Calculated properties

compound & symmetry & case & theory & remark & result & experiment \\
\hline
Mo2RhIr & Pmm2 & - & r²SCAN & - & interband contribution to ε2 at 3 eV 34; interband contribution to ε2 at 5 eV 12 & - \\
6R-CaGe2 & R-3m & electrons & r2SCAN+SOC & The undoped crystal's own electrons and holes change the coefficient by 10 μV/K or more up to 10²¹ per cm³ at 300 K, up to 10²¹ at 600 K and up to 10²¹ at 900 K, and the second set's often at heavier doping and lower temperature too. Those values hang on the overlap, and on giving electrons and holes the same relaxation time. r2SCAN can close a real gap. HSE06 gives these bands no gap & max. power factor/τ (T = 300 K) 14 ×10¹⁰ W/(m K² s); max. power factor/τ (T = 600 K) 52 ×10¹⁰ W/(m K² s); max. power factor/τ (T = 900 K) 93 ×10¹⁰ W/(m K² s) & - \\
Al3P2As & I-4m2 & biaxially strained by +1.5% in the (001) plane, cell otherwise fixed & r²SCAN & without LO-TO splitting & highest-frequency Γ mode without LO–TO splitting 434 1/cm & - \\
MgCdS2 & Cm & - & HSE06 & - & clamped-ion dielectric permittivity ε(∞) 4.38; real part of the refractive index 2.09; birefringence magnitude 0.008; reflectance in the transparent region below the gap 0.125; electronic contribution to the polarizability 12.1 Å³ per formula unit & - \\
LaV2Fe9 & R-3m & - & r2SCAN+SOC & - & orbital contribution to the La magnetic moment with spins oriented along the c axis -0.008 Bohr magnetons; orbital contribution to the V magnetic moment with spins oriented along the c axis -0.053 Bohr magnetons; orbital moment of V for a-axis magnetisation -0.053 Bohr magnetons & - \\
Hg2GeO4 & Fddd & holes & r2SCAN+SOC & The undoped crystal's own electrons and holes change the coefficient by 10 μV/K or more up to 10¹⁸ per cm³ at 900 K, and the second set's often at heavier doping and lower temperature too. Those values hang on the gap, and on giving electrons and holes the same relaxation time. r2SCAN usually makes a gap too narrow. HSE06 gives these bands a gap of 2.47 eV & thermoelectric power at 600 K and a carrier density of 1e+18 cm⁻³ 841 μV/K; thermoelectric power at 600 K and a carrier density of 1e+19 cm⁻³ 643 μV/K; thermoelectric power at 600 K and a carrier density of 1e+20 cm⁻³ 444 μV/K; thermoelectric power at 600 K and a carrier density of 1e+21 cm⁻³ 246 μV/K & - \\
Nd(SH)2Cl & P21/m & - & r2SCAN shifted to the HSE06 gap & - & refractive index n for 589 nm light polarised at 19° to the c axis 2.11; n (λ = 589 nm, E at 48° to a) 2.14; real part of the refractive index for E ∥ b at 589 nm 2.15 & - \\
TiGeO4 & I-4m2 & -1.2% biaxial strain in the (110) plane & SevenNet-l3i5 (machine-learned potential) & - & lowest zone-center optical phonon frequency (negative if imaginary) 161.8 1/cm & - \\
RaCuScS3 & Cmcm & - & r2SCAN shifted to the HSE06 gap & - & computed absorption onset relative to the band gap 0.64 eV; energy at which direct absorption first reaches 10 per micrometre 3.17 eV; optical absorption coefficient for vertical transitions at a wavelength of 589 nm 0.12 per μm; maximum theoretical PV efficiency for a 0.5-micrometer-thick absorber (direct absorption only) 11.3 % & - \\
Zr2N2Te & C2/c & - & r²SCAN & - & ρ 5.87 g/cm3; energy above the convex hull of competing phases -61 meV atom⁻¹; cohesive energy per atom 6.29 eV/atom & - \\
Ti2Ga2Al5 & I4/mmm & - & r²SCAN & - & formation enthalpy -0.37 eV/atom & - \\
C8H13NO6 & P21 & - & r2SCAN+rVV10 & - & K0 16 GPa & - \\
LaCoSi2 & Cmcm & - & r2SCAN, from the Fermi surface & - & ⟨ħω_p⟩ 4.12 eV & - \\
FeRhIr2 & I-4m2 & - & r²SCAN & - & relative change in magnetic moment per unit volumetric strain, (dM/M)/(dV/V) 0.72; bulk modulus 288 GPa & - \\
Ba3Cu2Si4 & C2/m & - & r²SCAN & - & worst-axis ρ0λ 42.1 ×10⁻¹⁶ Ω m² & - \\
C15H8BrCl2FO & Pc & - & r2SCAN+rVV10 & - & formation enthalpy -0.10 eV/atom & - \\
AgBC4N4 & P-43m & - & HSE06+BSE & - & lowest direct exciton binding energy 1.937 eV; EX (lowest bright state) 4.322 eV; index of refraction n at a wavelength of 589 nm accounting for electron-hole attraction 1.712 & - \\
In4GeS4 & Pa-3 & - & r²SCAN & - & bandgap pressure coefficient αP 82.8 meV/GPa; computed V(dE_g/dV) -2.71 eV; computed dE_g^dir/d ln V -2.71 eV; bulk modulus 32.8 GPa & - \\
perovskite NaSbO3 & Pnma & - & r²SCAN & - & convex hull distance ΔE_hull 49 meV atom⁻¹; cohesive energy per atom 4.17 eV/atom; ρ 5.67 g/cm3; energy of formation including the spin-orbit interaction -1.731 eV/atom & NaSbO3 (brizziite, R-3): density = 4.82 g/cm³ (specific gravity) \\
Li3ScBi2 & P-3m1 & on the lattice of Li3TbBi2 & r²SCAN & without LO-TO splitting & highest-frequency Γ mode without LO–TO splitting 355 1/cm & - \\
TlInSeI6 & I-4 & - & PBEsol & without LO-TO splitting & highest-frequency Γ mode without LO–TO splitting 179 1/cm & - \\
Sr6Y2Ga4O15 & C2 & Mn on Ga's site, site 4c at 0.01 0.51 0.23 & r2SCAN with HSE06 band edges & further charges may be stable & zero-phonon line for electron capture in charge state +1 2.64 eV; Franck–Condon shift for electron capture at charge +1 1.51 eV; average phonon energy for electron capture in charge state +1 70 meV; classical barrier for nonradiative electron capture in the +1 charge state 0.21 eV; PL peak position for radiative electron capture by the +1 charge state 1.13 eV; spectral width of the emission at T = 300 K (e⁻ capture, initial q = +1) 0.82 eV & - \\
Ag2CdSnSTe3 & Cc & - & PBEsol & doubtful: the gap is so narrow that the bands may be crossed or inverted & computed band gap 0.06 eV & - \\
Pd5Sb2 & C2/m & - & r²SCAN & - & CIELAB lightness L* 78; color coordinate a* 0.00; CIELAB yellow-blue coordinate b* 5; C* (CIELAB color) 5 & - \\